formula, symmetry, functional, maximum acousto-optic figure of merit M2 for longitudinal waves [10⁻¹⁵ s³/kg], maximum Brillouin figure of merit n⁷p²/(ρv) [10⁻⁹ m² s/kg], pressure coefficient of the mean refractive index [10⁻³ per GPa], stress-optical constant C_max [per TPa]
CaGa2Ge2O8, P-1, r2SCAN+rVV10, 3.29, 92.7, 5.41, 11.82
S3TeZn4, "P-43m, No. 215", r2SCAN+rVV10, 2.84, 58.0, -0.06, 20.79
inverse perovskite GeOSr3, "Pnma, No. 62", DFT-r2SCAN, 87.50, 5728, 18.81, 44.27
Ga4SnSb2Te, I-42m, r2SCAN+rVV10, 185.40, 10453, -69.17, 17.58